First-principles data

r2SCAN+U and HSE06 predicts that Rb$_{2}$Na$_{4}$Co$_{2}$O$_{5}$ (space group P4$_{2}$/mnm, #136) has a static dielectric constant κ of 12.3.

DFT-PBEsol gives BaAlGaO$_{4}$ (space group Cc, #9) a static dielectric constant κ of 12.3.

DFT-r2SCAN predicts that SnO$_{2}$ (tin dioxide) (space group P3$_{2}$21, #154) has a static dielectric constant κ of 7.5. Measurements on SnO2 (P42/mnm) find a static permittivity of 9 (ceramic).

DFT-PBEsol gives Li$_{4}$CdN$_{2}$ (space group C2/m, #12) (remark: doubtful: it relaxed to a cell whose proportions differ from the given one's by over 8%) a static dielectric constant κ of 11.1.